Simulation summary

According to DFT-r2SCAN, NbMoPS2 [Pnma] has a conventional cell volume of 358.6 Å³ and a number of formula units Z of 4.

According to DFT-r2SCAN, Mg3MoN4 [P-6m2] has a cell volume V (8 atoms) of 77.92 Å³ and a volume per atom of 9.740 Å³.

At the r2SCAN+rVV10+SOC level, MgAu2SiSe4 [Pmn21] shows a cell volume V of 385.9 Å³, a number of atoms in the cell of 16 and a volume per atom of 24.12 Å³.

According to DFT-HSE06, AuPbSb [F-43m] has a unit-cell volume of 327.9 Å³ and a number of formula units Z of 4.

At the DFT-r2SCAN level, zinc-blende GaAs [F-43m] shows a conventional cell volume of 182.0 Å³ and a number of atoms in the cell of 8.

According to r2SCAN+rVV10, Ge2OBr2 [C2/m] has a conventional cell volume of 549.6 Å³ and a number of formula units Z of 4.

At the DFT-PBEsol level, In3N2As [Cm] shows a volume of the conventional unit cell of 226.7 Å³, a number of formula units Z of 2 and a volume per atom of 18.89 Å³.

According to DFT-HSE06, TiV4W [F-43m] has a unit cell volume (Z = 4) of 337.8 Å³.